Simulation summary

HSE06 run on InSe2H [Cc, no. 9] finished: calculated band gap = 2.2 eV
HSE06 run on Ag3Na2Br8 [C2/m, no. 12] finished: calculated band gap = 0.0 eV
HSE06 run on ZnPd2Fe [P4/mmm, no. 123] finished: calculated band gap = 0.0 eV
SCAN0 run on silicon(IV) selenide (SiSe2) [Ibam, no. 72], -0.75% [100] uniaxial strain finished: calculated band gap = 3.8 eV [experiment: unstrained SiSe2 (phase not stated): band gap = 2.4 eV]
HSE06 run on In2ScTl3Se6 [I4/mcm, no. 140] finished: calculated band gap = 1.3 eV
r2SCAN run on manganese monotelluride (MnTe) [P6_3/mmc, no. 194], under biaxial strain of -2% in the (0001) plane finished: calculated band gap = 0.0 eV [experiment: unstrained MnTe (NiAs type, P63/mmc): optical gap = 1.3 eV (approximate value)]
r2SCAN run on Ga3In [Cmcm, no. 63] finished: calculated band gap = 0.0 eV
HSE06 run on N2H8MoCl6 [C2/m, no. 12] finished: calculated band gap = 1.4 eV
HSE06 run on C14H8CuF4N4O4 [P-1, no. 2] finished: calculated band gap = 3.7 eV
HSE06 run on ZrLa2MgO6 [R-3, no. 148] finished: calculated band gap = 6.1 eV
HSE06 run on U2Rb3O5F2 [Cmcm, no. 63] finished: calculated band gap = 2.5 eV
r2SCAN run on anatase titanium(IV) oxide, +3% [001]/[100] shear strain finished: calculated band gap = 2.5 eV [experiment: unstrained TiO2 (anatase, I41/amd): band gap = 3.3 eV]
LDA run on HP1-SiS2 [P21/c], -1.2% uniaxial strain along [001] finished: calculated band gap = 3.0 eV
HSE06 run on WMnLa3O6S3 [P6_3/m, no. 176] finished: calculated band gap = 0.8 eV
LDA run on U2Fe3Ge [P63/mmc] finished: calculated band gap = 0.0 eV
r2SCAN run on Rh4ZrY3 [P4/mmm, no. 123], under biaxial strain of +1% in the (001) plane finished: calculated band gap = 0.0 eV
HSE06 run on Ti2KH2F11 [P-1, no. 2] finished: calculated band gap = 6.8 eV
HSE06 run on InLi5O4 [P2/m, no. 10] finished: calculated band gap = 5.0 eV
r2SCAN+U+rVV10 run on GaCoBiO6 [P1, no. 1] finished: calculated band gap = 0.1 eV
HSE06 run on VW3 [Cmcm, no. 63], cell parameters taken from Nb3V finished: calculated band gap = 0.0 eV
r2SCAN run on Hf2NbGa2 [P4/mbm] finished: calculated band gap = 0.0 eV
HSE06 run on Ti3LaO7 [P2_1/m, no. 11] finished: calculated band gap = 1.3 eV
HSE06 run on ZnFr2F5 [P4/mmm, no. 123], -2% [110] uniaxial strain finished: calculated band gap = 0.0 eV
r2SCAN run on V4W3 [I4/mmm] finished: calculated band gap = 0.0 eV
r2SCAN+rVV10 run on CuLaTe2 [Pnma, no. 62] finished: calculated band gap = 1.1 eV
LDA run on LaSH [P-6m2, no. 187] finished: calculated band gap = 1.7 eV
r2SCAN run on Zr8N5 [R-3m, no. 166] finished: calculated band gap = 0.0 eV
HSE06 run on NaH7S4O16 [P1, no. 1] finished: calculated band gap = 8.0 eV
PBEsol+DMFT run on GaIr2Fe [Fm-3m, no. 225], under 6 GPa finished: calculated band gap = 0.0 eV
HSE06 run on Al4(P2S6)3 [C2] finished: calculated band gap = 3.2 eV
r2SCAN+rVV10 run on C3H5N5O6 [P-1, no. 2] finished: calculated band gap = 2.8 eV
HSE06 run on MgK4S3 [C2/m, no. 12] finished: calculated band gap = 3.2 eV